DFT results

Formula & Space group & System & Functional & Remark & Result \\
\hline
MnPd7 & Fm-3m & - & DFT-HSE06 & not the ground state & atomic volume 15.0 Å³/atom \\
AgCr2S4 & C2/m & - & r2SCAN with spin–orbit coupling & - & dimensionless magnetic hardness (κ) 0.41; theoretical (BH)_max 37 kJ/m³; μ₀M_spin 0.46 T \\
Sr8AgSn2 & C2/m & - & DFT-r2SCAN & - & total spin magnetization with SOC 1.36 μB per formula unit \\
Sr2Sb2O5 & Pnma & calculated at 600 K & DFT-r2SCAN & - & median vg (heat carriers, highest-κ direction) 1.9 km/s; κ-weighted median phonon lifetime for transport along the most conductive direction 7.0 ps \\
Ni4Sb3Se5 & R3 & - & DFT-r2SCAN & - & resistivity–mean free path product along the worst axis 25.3 ×10⁻¹⁶ Ω m² \\
MgNi5B2 & Immm & - & DFT-r2SCAN & - & Mg-site Vzz 1.44 ×10²¹ V/m²; EFG asymmetry (Mg) 0.38; absolute value of the nuclear quadrupole coupling constant of magnesium 6.94 MHz; frequency of the uppermost Mg NQR line 2.03 MHz; B-site Vzz 0.50 ×10²¹ V/m²; EFG asymmetry (B) 0.77 \\
CdPd3O4 & Pm-3n & - & r2SCAN with spin–orbit coupling & The undoped crystal's own electrons and holes change the coefficient by 10 μV/K or more up to 10²⁰ per cm³ at 300 K, up to 10²¹ at 600 K and up to 10²¹ at 900 K, and the second set's often at heavier doping and lower temperature too. Those values, of which some even have their sign reversed, hang on the overlap, and on giving electrons and holes the same relaxation time. r2SCAN can close a real gap & S (undoped, τ ∝ 1/DOS, 300 K) 4 uV/K; S (undoped, τ ∝ 1/DOS, 600 K) -43 uV/K; S (undoped, τ ∝ 1/DOS, 900 K) -60 uV/K \\
LiErW2O8 & P2/c & - & DFT-r2SCAN & 4f levels left out & distance to the convex hull 0.0 meV/atom; density 7.75 g/cm^3; formation energy per atom including spin-orbit coupling -2.743 eV per atom \\
SrAlGe3 & I4mm & - & DFT-r2SCAN & - & 450 nm reflectance 56 %; 550 nm reflectance 56 %; 633 nm reflectance 47 %; 650 nm reflectance 48 % \\
YNbSe4 & C2/c & -2% isotropic strain within the (010) plane & PET-MAD-S 1.6 (machine-learned potential) & - & lowest Γ-point phonon frequency excluding acoustic modes (imaginary reported as negative) 56.78 cm-1 \\
K2FeP2O6 & C2/m & - & r2SCAN+U & - & atomic volume 13.4 Å³/atom \\
Li2MgH4 & Pbam & - & DFT-r2SCAN & - & atomic volume 9.4 Å³/atom \\
C4H14Br2N2O & C2/c & - & r2SCAN+rVV10 & - & electron density-of-states effective mass 0.75 m0; electron effective density of states (Nc) at room temperature 1.6e+19 cm⁻³; energy distance from the lowest conduction band to the next 0.29 eV; effective mass of holes 4.3 m0; m*_DOS,h 8.3 m0; effective density of states in the valence band at room temperature 5.9e+20 cm⁻³ \\
scheelite strontium tungstate & - & uniaxial [110] strain of +1.5% & DFT-PBEsol & - & calculated minimum direct energy gap 4.404 eV \\
glassy Zr–Ta–O (29.5 at.% Zr, 3.3 at.% Ta and 67.2 at.% O) & - & - & r2SCAN+rVV10 & a learned potential made the glass & isochoric specific heat capacity from harmonic phonons at 100 K 0.167 kJ/(kg K); isochoric specific heat capacity from harmonic phonons at 150 K 0.263 kJ/(kg K); isochoric specific heat capacity from harmonic phonons at 200 K 0.337 kJ/(kg K); isochoric specific heat capacity from harmonic phonons at 250 K 0.392 kJ/(kg K); isochoric specific heat capacity from harmonic phonons at room temperature 0.432 kJ/(kg K); isochoric specific heat capacity from harmonic phonons at 400 K 0.482 kJ/(kg K) \\
CsLiSbCl6 & P312 & - & r2SCAN+rVV10 & - & centroid of the occupied Cl 3p PDOS (E_VBM = 0) -2.73 eV \\